PET-MAD-S 1.6 (machine-learned potential) run on GeBiGaSe4 (space group I-4m2) finished: unit cell volume (Z = 2) = 346.1 Å³
DFT (r2SCAN) run on HfMnCoPt (space group Pmmm) (remark: doubtful: it relaxed to a cell whose proportions differ from the given one's by over 8%) finished: unit cell volume (Z = 1) = 61.91 Å³, volume per atom = 15.48 Å³
DFT-LDA run on Bi4Sb2Se4Te5 (space group Cm) finished: unit cell volume = 902.9 Å³, number of atoms in the cell = 30
DFT (r2SCAN) run on ZnIn4P4S (space group R3m) finished: unit cell volume (hexagonal axes, 30 atoms) = 741.0 Å³
DFT (r2SCAN) run on W₇Fe₁₂Ga₆ (space group R3̄m) finished: volume of the unit cell (hexagonal axes) = 1028 Å³, number of formula units Z = 3, volume per atom = 13.71 Å³
rev-vdW-DF2 run on 1T-HfSe2 (space group P-3m1) finished: volume of the conventional unit cell = 74.53 Å³, number of formula units Z = 1
r2SCAN+rVV10 run on LaAc₂ThBi₄ (space group P2/m) finished: volume of the conventional unit cell = 299.5 Å³, number of atoms in the cell = 8
hybrid DFT (HSE06) run on Ge6Si11 (space group R-3m) finished: cell volume (hexagonal axes) = 2469 Å³, number of atoms in the cell = 102
DFT (r2SCAN) run on CaMgAg₄ (space group F4̄3m) finished: unit cell volume (24 atoms) = 492.6 Å³
hybrid DFT (HSE06) run on LuScCu2O2S2 (space group P4mm) finished: unit cell volume = 114.1 Å³, number of atoms in the cell = 8
DFT (PBE) run on Sn₃Sb₄ (space group P6₃/m) finished: unit cell volume = 560.1 Å³, number of formula units Z = 2, volume per atom = 40.01 Å³
rev-vdW-DF2 run on InGaSb (space group P6₃/mmc) finished: cell volume V = 154.1 Å³, number of formula units Z = 2, volume per atom = 25.68 Å³